Calculated properties

DFT (r2SCAN) gives FeCo6Al5 [Cmmm] a ΔE$_{hull}$ of 31 meV atom⁻¹, a cohesive energy of the solid of 4.71 eV/atom, a D(E$_{F}$) of 0.31 per eV per atom, a bare electronic specific heat coefficient γ of 8.8 mJ/(mol K²) and a D$_{calc}$ of 6.60 g/cc.
DFT (r2SCAN) predicts that Ag$_{3}$ClF$_{5}$ [#12] has a ΔE$_{hull}$ of 41 meV atom⁻¹, a cohesive energy of the solid of 2.74 eV/atom, a D(E$_{F}$) of 0.22 per eV per atom, a bare electronic specific heat coefficient γ of 4.68 mJ/(mol K²) and a D$_{calc}$ of 5.25 g/cc.
DFT (r2SCAN) predicts that Hf10Si7 [P-31m] has a ΔE$_{hull}$ of 82 meV atom⁻¹, a cohesive energy of the solid of 6.43 eV/atom, a D(E$_{F}$) of 0.41 per eV per atom, a bare electronic specific heat coefficient γ of 16.3 mJ/(mol K²), a D$_{calc}$ of 10.71 g/cc and a formation energy with SOC of -0.764 eV/atom.
DFT (r2SCAN) gives CoPt$_{6}$Ge [#69] a ΔE$_{hull}$ of 112 meV atom⁻¹, a cohesive energy of the solid of 5.46 eV/atom, a D(E$_{F}$) of 0.67 per eV per atom, a bare electronic specific heat coefficient γ of 12.56 mJ/(mol K²), a D$_{calc}$ of 18.21 g/cc and a formation energy with SOC of -0.096 eV/atom.
r²SCAN+rVV10 predicts that La$_{6}$Ge$_{2}$AsSe$_{3}$ [#12] has a ΔE$_{hull}$ of 0.0 meV atom⁻¹, a cohesive energy of the solid of 5.56 eV/atom, a D(E$_{F}$) of 0.21 per eV per atom, a bare electronic specific heat coefficient γ of 6.1 mJ/(mol K²) and a D$_{calc}$ of 6.07 g/cc.
DFT (r2SCAN) predicts that Ti5Co4Al [P4/mmm] has a ΔE$_{hull}$ of 28 meV atom⁻¹, a cohesive energy of the solid of 4.99 eV/atom, a D(E$_{F}$) of 0.49 per eV per atom, a bare electronic specific heat coefficient γ of 11.6 mJ/(mol K²) and a D$_{calc}$ of 6.00 g/cc.
DFT (r2SCAN) gives Sr4Pt3Zn [Pmm2] a ΔE$_{hull}$ of 33 meV atom⁻¹, a cohesive energy of the solid of 3.98 eV/atom, a D(E$_{F}$) of 0.42 per eV per atom, a bare electronic specific heat coefficient γ of 8.00 mJ/(mol K²), a D$_{calc}$ of 7.55 g/cc and a formation energy with SOC of -0.721 eV/atom.
DFT (r2SCAN) gives CaLaCo$_{4}$Ge$_{4}$ [#123] a ΔE$_{hull}$ of 8 meV atom⁻¹, a cohesive energy of the solid of 4.50 eV/atom, a D(E$_{F}$) of 0.51 per eV per atom, a bare electronic specific heat coefficient γ of 11.9 mJ/(mol K²) and a D$_{calc}$ of 6.96 g/cc.
DFT (r2SCAN) predicts that HoNiC2 [Amm2] has a ΔE$_{hull}$ of 0.0 meV atom⁻¹, a D(E$_{F}$) of 0.25 per eV per atom, a bare electronic specific heat coefficient γ of 2.40 mJ/(mol K²) and a D$_{calc}$ of 8.67 g/cc.
DFT (r2SCAN) predicts that Pd$_{3}$Cu$_{3}$Au$_{2}$ [#47] has a ΔE$_{hull}$ of 28 meV atom⁻¹, a cohesive energy of the solid of 3.96 eV/atom, a D(E$_{F}$) of 0.36 per eV per atom, a bare electronic specific heat coefficient γ of 6.80 mJ/(mol K²), a D$_{calc}$ of 13.06 g/cc and a formation energy with SOC of -0.118 eV/atom.
DFT (r2SCAN) predicts that Ca$_{2}$Zn$_{2}$In [#12] has a ΔE$_{hull}$ of 55 meV atom⁻¹, a cohesive energy of the solid of 2.27 eV/atom, a D(E$_{F}$) of 0.57 per eV per atom, a bare electronic specific heat coefficient γ of 6.70 mJ/(mol K²) and a D$_{calc}$ of 4.34 g/cc.
DFT (r2SCAN) predicts that CaCo3As2 [C2/m] has a ΔE$_{hull}$ of 82 meV atom⁻¹, a cohesive energy of the solid of 4.08 eV/atom, a D(E$_{F}$) of 0.49 per eV per atom, a bare electronic specific heat coefficient γ of 6.96 mJ/(mol K²) and a D$_{calc}$ of 6.51 g/cc.
DFT (r2SCAN) predicts that L10 MnPd has a ΔE$_{hull}$ of 0.0 meV atom⁻¹, a cohesive energy of the solid of 4.21 eV/atom, a D(E$_{F}$) of 0.11 per eV per atom, a bare electronic specific heat coefficient γ of 0.54 mJ/(mol K²) and a D$_{calc}$ of 9.12 g/cc.
DFT (r2SCAN) predicts that CePaVO6 [P-31c] has a ΔE$_{hull}$ of 156 meV atom⁻¹, a cohesive energy of the solid of 6.94 eV/atom, a D(E$_{F}$) of 0.97 per eV per atom, a bare electronic specific heat coefficient γ of 20.61 mJ/(mol K²), a D$_{calc}$ of 6.76 g/cc and a formation energy with SOC of -3.387 eV/atom.
DFT (r2SCAN) predicts that V$_{2}$Pd$_{8}$Cu [#71] has a ΔE$_{hull}$ of 77 meV atom⁻¹, a cohesive energy of the solid of 4.34 eV/atom, a D(E$_{F}$) of 0.52 per eV per atom, a bare electronic specific heat coefficient γ of 13.5 mJ/(mol K²) and a D$_{calc}$ of 10.41 g/cc.
DFT (r2SCAN) gives NbMoMn$_{4}$ [#216] a ΔE$_{hull}$ of 101 meV atom⁻¹, a cohesive energy of the solid of 4.11 eV/atom, a D(E$_{F}$) of 1.15 per eV per atom, a bare electronic specific heat coefficient γ of 16.26 mJ/(mol K²) and a D$_{calc}$ of 7.94 g/cc.
DFT (r2SCAN) predicts that La$_{2}$NiCuC [#123] has a ΔE$_{hull}$ of 58 meV atom⁻¹, a cohesive energy of the solid of 5.01 eV/atom, a D(E$_{F}$) of 0.83 per eV per atom, a bare electronic specific heat coefficient γ of 9.75 mJ/(mol K²) and a D$_{calc}$ of 6.66 g/cc.
DFT (r2SCAN) predicts that YCoRu2Ga4 [R-3m] has a ΔE$_{hull}$ of 110 meV atom⁻¹, a cohesive energy of the solid of 4.50 eV/atom, a D(E$_{F}$) of 0.49 per eV per atom, a bare electronic specific heat coefficient γ of 9.28 mJ/(mol K²) and a D$_{calc}$ of 8.29 g/cc.
DFT (r2SCAN) gives Mg$_{5}$NiPt$_{6}$ [#71] a ΔE$_{hull}$ of 22 meV atom⁻¹, a cohesive energy of the solid of 4.71 eV/atom, a D(E$_{F}$) of 0.34 per eV per atom, a bare electronic specific heat coefficient γ of 9.6 mJ/(mol K²), a D$_{calc}$ of 12.45 g/cc and a formation energy with SOC of -0.732 eV/atom.
DFT (r2SCAN) gives Ag5Zn2Ga2 [P-1] a ΔE$_{hull}$ of 56 meV atom⁻¹, a cohesive energy of the solid of 2.53 eV/atom, a D(E$_{F}$) of 0.28 per eV per atom, a bare electronic specific heat coefficient γ of 5.85 mJ/(mol K²) and a D$_{calc}$ of 9.12 g/cc.
DFT (r2SCAN) gives CaNi4Cu8 [I4/mmm] a ΔE$_{hull}$ of 29 meV atom⁻¹, a cohesive energy of the solid of 4.01 eV/atom, a D(E$_{F}$) of 0.51 per eV per atom, a bare electronic specific heat coefficient γ of 15.7 mJ/(mol K²) and a D$_{calc}$ of 8.00 g/cc.
DFT (r2SCAN) predicts that Ce2Ni12As7 [P-6] has a ΔE$_{hull}$ of 10 meV atom⁻¹, a cohesive energy of the solid of 4.54 eV/atom, a D(E$_{F}$) of 0.60 per eV per atom, a bare electronic specific heat coefficient γ of 29.8 mJ/(mol K²) and a D$_{calc}$ of 8.58 g/cc.
DFT (r2SCAN) gives Ti$_{4}$N$_{3}$ [#12] a ΔE$_{hull}$ of 80 meV atom⁻¹, a cohesive energy of the solid of 6.42 eV/atom, a D(E$_{F}$) of 0.38 per eV per atom, a bare electronic specific heat coefficient γ of 6.16 mJ/(mol K²) and a D$_{calc}$ of 5.16 g/cc.
DFT (r2SCAN) predicts that Ca$_{2}$MgRh$_{2}$ [#71] has a ΔE$_{hull}$ of 0.0 meV atom⁻¹, a cohesive energy of the solid of 3.78 eV/atom, a D(E$_{F}$) of 0.40 per eV per atom, a bare electronic specific heat coefficient γ of 4.70 mJ/(mol K²) and a D$_{calc}$ of 4.84 g/cc.
DFT (r2SCAN) gives WMoCo6 [P-6m2] a ΔE$_{hull}$ of 97 meV atom⁻¹, a cohesive energy of the solid of 5.15 eV/atom, a D(E$_{F}$) of 0.66 per eV per atom, a bare electronic specific heat coefficient γ of 12.40 mJ/(mol K²), a D$_{calc}$ of 11.42 g/cc and a formation energy with SOC of 0.098 eV/atom.
DFT (r2SCAN) gives titanium monotelluride (TiTe) [#109] a ΔE$_{hull}$ of 114 meV atom⁻¹, a cohesive energy of the solid of 4.18 eV/atom, a D(E$_{F}$) of 0.16 per eV per atom, a bare electronic specific heat coefficient γ of 0.74 mJ/(mol K²), a D$_{calc}$ of 6.87 g/cc and a formation energy with SOC of -0.698 eV/atom.
DFT (r2SCAN) gives Zr$_{4}$CoZn$_{3}$ [#123] a ΔE$_{hull}$ of 12 meV atom⁻¹, a cohesive energy of the solid of 4.30 eV/atom, a D(E$_{F}$) of 0.50 per eV per atom, a bare electronic specific heat coefficient γ of 9.36 mJ/(mol K²) and a D$_{calc}$ of 7.18 g/cc.
DFT (r2SCAN) predicts that Mg$_{3}$Ni [#62] has a ΔE$_{hull}$ of 38 meV atom⁻¹, a cohesive energy of the solid of 2.50 eV/atom, a D(E$_{F}$) of 0.47 per eV per atom, a bare electronic specific heat coefficient γ of 4.40 mJ/(mol K²) and a D$_{calc}$ of 2.97 g/cc.
DFT (r2SCAN) predicts that MgZr$_{2}$Ir$_{2}$ [#71] has a ΔE$_{hull}$ of 50 meV atom⁻¹, a cohesive energy of the solid of 6.22 eV/atom, a D(E$_{F}$) of 0.72 per eV per atom, a bare electronic specific heat coefficient γ of 8.50 mJ/(mol K²), a D$_{calc}$ of 10.58 g/cc and a formation energy with SOC of -0.747 eV/atom.
r²SCAN+rVV10 predicts that Sr$_{2}$CuAl [#160] has a ΔE$_{hull}$ of 69 meV atom⁻¹, a cohesive energy of the solid of 3.06 eV/atom, a D(E$_{F}$) of 0.69 per eV per atom, a bare electronic specific heat coefficient γ of 6.52 mJ/(mol K²) and a D$_{calc}$ of 3.27 g/cc.
r²SCAN+rVV10 predicts that Ti$_{2}$SbS$_{6}$ [#12] has a ΔE$_{hull}$ of 46 meV atom⁻¹, a cohesive energy of the solid of 4.51 eV/atom, a D(E$_{F}$) of 0.23 per eV per atom, a bare electronic specific heat coefficient γ of 4.86 mJ/(mol K²), a D$_{calc}$ of 3.57 g/cc and a formation energy with SOC of -1.055 eV/atom.
DFT (r2SCAN) gives Ba$_{5}$Ni [#8] a ΔE$_{hull}$ of 86 meV atom⁻¹, a cohesive energy of the solid of 2.39 eV/atom, a D(E$_{F}$) of 0.36 per eV per atom, a bare electronic specific heat coefficient γ of 5.04 mJ/(mol K²) and a D$_{calc}$ of 3.89 g/cc.